According to DFT (PBEsol), Mn2Ni3Ge3 [P63/mcm] has a cell volume of 210.1 Å³, a number of formula units Z of 2 and a volume per atom of 13.13 Å³.
According to DFT (PBEsol), RuAg [P4/mmm] has a cell volume V (Z = 1) of 29.91 Å³.
According to SevenNet-0 (machine-learned potential), Cu2CdSnO4 [I4mm] has a unit cell volume of 201.7 Å³, a number of atoms in the cell of 16 and a volume per atom of 12.60 Å³.
At the r2SCAN meta-GGA level, fluorite-type AuGa2 shows a cell volume of 226.9 Å³ and a number of atoms in the cell of 12.
According to r2SCAN meta-GGA, YPaO4 [I41/amd, #141] has a unit cell volume (Z = 4) of 308.6 Å³.
According to r2SCAN meta-GGA, YScAl4 [F-43m, #216] has a unit cell volume (24 atoms) of 458.4 Å³ and a volume per atom of 19.10 Å³.
At the PET-OMAD-S (machine-learned potential) level, HfZr2Nb2N5 [I4mm, #107] shows a conventional cell volume (20 atoms) of 223.9 Å³.
According to DFT (PBEsol), CeRhIn [P-62m, #189] has a unit cell volume of 190.0 Å³ and a number of atoms in the cell of 9.
According to HSEsol, Hf6PtAl2 [P-62m, #189] has a unit-cell volume of 178.5 Å³, a number of atoms in the cell of 9 and a volume per atom of 19.83 Å³.
At the DFT (PBEsol) level, RuRh [P-3m1, #164] shows a volume of the unit cell of 53.98 Å³, a number of formula units Z of 2 and a volume per atom of 13.50 Å³.
According to DFT (PBEsol), NiCo2Pd [P4mm] has a volume of the unit cell (4 atoms) of 46.23 Å³.
At the DFT (PBE) level, RuH [Fm-3m] shows a cell volume (Z = 4) of 63.84 Å³.